compound & space group & case & method & complex binding energy for C_O⁺⁴ + Mg_Hf⁻² → (C_O-Mg_Hf)⁺² (energy released on pairing) [eV] & complex binding energy for C_O⁺³ + Mg_Hf⁻² → (C_O-Mg_Hf)⁺¹ (energy released on pairing) [eV] & complex binding energy for C_O⁺² + Mg_Hf⁻² → (C_O-Mg_Hf)⁰ (energy released on pairing) [eV] & complex binding energy for C_O⁰ + Mg_Hf⁻² → (C_O-Mg_Hf)⁻² (energy released on pairing) [eV] & complex binding energy for C_O⁻² + Mg_Hf⁻² → (C_O-Mg_Hf)⁻⁴ (energy released on pairing) [eV] \\
\hline
monoclinic HfO2 & P21/c & C on O's site next to Mg on Hf's site & DFT-HSE06 & 3.43 & 2.60 & 2.03 & 0.46 & -1.52 \\